Compound, Space group, System, Theory, Remark, Result, observed
NiWO4, P2/c, -, HSEsol, -, energy of formation -2.0 eV per atom, "formation enthalpy -1128.8 kJ/mol (monoclinic, 298 K)"
AgO, P21/c, -, HSE06 with spin–orbit coupling, -, undoped carriers of each sign (600 K) 1.1e+17 per cm³; undoped carriers of each sign (900 K) 3e+18 per cm³, -
Co3PtNi2, P2/m, -, PBEsol+DMFT, -, largest lasting moment of a d shell in the paramagnet 1.222 μB; largest instantaneous moment of a d shell 1.754 μB; mass enhancement of the quasiparticles 2.776, -
Zr2RuAu, P4/mmm, -, r²SCAN, "metallic, and in good metals electrons carry most of the heat", bulk over shear modulus 3.84; longitudinal sound speed 4.52 km/s; transverse sound speed 1.99 km/s; mean sound speed 2.24 km/s; Debye temperature 252 K; minimum lattice thermal conductivity 0.67 W/(m K), -
B2NP, R3m, +0.75% biaxial strain in the (0001) plane, PBEsol, without LO-TO splitting, top optical phonon 1074 cm⁻¹, -
Y2P2Se6, P-1, no spin, r²SCAN+rVV10, -, energy of formation -1.1 eV per atom, -
NaCuSe2, Pnnm, "temperature: 600, bands: hse06, carriers: holes, doping: 19", phonons at Γ and the response to a field (r²SCAN+rVV10), -, "static permittivity, as AMSET was given it 13.8; polar phonon's effective energy 25 meV", -
Ag7Ga, Fm-3m, -, r²SCAN, -, permittivity at 633 nm (ε1) -21; permittivity at 633 nm (ε2) 8.6, -